| compound | symmetry | theory | result |
|---|---|---|---|
| orthorhombic La2AgSe | Cmcm, #63 | r2SCAN+rVV10 | La 5d projected DOS at the Fermi level (states/eV per La atom) 0.92; La 4f projected DOS at the Fermi level (states/eV per La atom) 0.12; Ag 4d projected DOS at the Fermi level (states/eV per Ag atom) 0.051; Se 4p projected DOS at the Fermi level (states/eV per Se atom) 0.078 |
| orthorhombic Cd4Te3Se | Pmm2, #25 | AMSET without the carriers' screening of phonons (r2SCAN's bands fitted to HSE06's, with spin-orbit coupling) | Fröhlich scattering fraction for electrons in the impurity-free crystal at 300 K 97 %; best-to-worst-axis S²σ ratio at 300 K from AMSET, at the electron concentration that maximizes the best-axis S²σ 1.0; maximum n-type power factor along the best axis at 300 K (AMSET) 3.0 μW/(cm K²); electrical conductivity at an electron concentration of 10¹⁹ cm⁻³ and 300 K (AMSET) 455 S/cm; AMSET-calculated mobility at 300 K for an electron concentration of 10¹⁹ cm⁻³ 284 cm²/(V s) |
| hexagonal Ti2VC2Si | P-6m2, #187 | DFT-LDA | DOS within ~0.4 eV of EF 0.411 states/eV per atom |
| In3AlP2Sb2 | P3m1 | HSE | ΔHf -0.3 eV/atom |